{"compound": "Na4ZnCdS4", "space_group": "I222", "method": "MACE-MPA-0 (machine-learned potential)", "volume of the conventional unit cell [Å³]": 467.4, "number of formula units Z": 2}
{"compound": "TaV2Te6", "space_group": "C2/m", "method": "r2SCAN+rVV10", "volume of the conventional unit cell [Å³]": 473.0, "number of formula units Z": 2, "volume per atom [Å³]": 26.28}
{"compound": "TaNbRu2", "space_group": "P4/mmm", "method": "GGA-PBEsol", "volume of the conventional unit cell [Å³]": 61.90, "number of formula units Z": 1, "volume per atom [Å³]": 15.47}
{"compound": "Cu2HfP2", "space_group": "C2/m", "method": "PET-OMat-S (machine-learned potential)", "volume of the conventional unit cell [Å³]": 154.1, "number of atoms in the cell": 10}